First-principles data

Calculations on Ga$_{4}$Al$_{2}$P$_{5}$Sb in No. 156 with GFN1-xTB (tight binding) yield a volume of the unit cell (12 atoms) of 272.7 Å³.

With r2SCAN meta-GGA, we obtain for In4GaAs5 in Imm2 a volume of the unit cell (20 atoms) of 545.6 Å³ and a volume per atom of 27.28 Å³.

Calculations on intermetallic LiMgZrAu in No. 216 with SCAN+rVV10 yield a volume of the unit cell (16 atoms) of 277.9 Å³ and a volume per atom of 17.37 Å³.

With DFT (PBEsol), we obtain for intermetallic CoPd$_{2}$Ni$_{2}$ in No. 107 a volume of the unit cell of 122.1 Å³ and a number of formula units Z of 2.

With vdW-DF-cx, we obtain for boron monosulfide in No. 160 a volume of the unit cell (hexagonal axes) of 163.4 Å³ and a number of atoms in the cell of 12.

With DFT-LDA, we obtain for NaIn$_{2}$Br$_{3}$ (sodium indium bromide) in No. 71 a volume of the unit cell of 362.3 Å³ and a number of atoms in the cell of 12.

With r2SCAN meta-GGA, we obtain for LaThRu$_{6}$B$_{4}$ (lanthanum thorium ruthenium boride) in No. 191 a volume of the unit cell of 162.3 Å³, a number of formula units Z of 1 and a volume per atom of 13.53 Å³.

With r2SCAN meta-GGA, we obtain for disodium cyanamide in No. 12 a volume of the unit cell (Z = 2) of 127.8 Å³.

Calculations on WAs$_{6}$O$_{12}$ in No. 148 with r2SCAN meta-GGA yield a volume of the unit cell (hexagonal axes, Z = 3) of 1029 Å³.

Calculations on silver bismuth telluride in No. 160 with PET-OMAD-S (machine-learned potential) yield a volume of the unit cell (hexagonal axes) of 436.3 Å³ and a number of atoms in the cell of 12.

Calculations on Ba2Pd12Bi7 in P-3 with r2SCAN meta-GGA yield a volume of the unit cell of 466.6 Å³, a number of formula units Z of 1 and a volume per atom of 22.22 Å³.

Calculations on Hf2TaC2N in P3m1 with MACE-MPA-0 (machine-learned potential) yield a volume of the unit cell of 70.86 Å³ and a number of formula units Z of 1.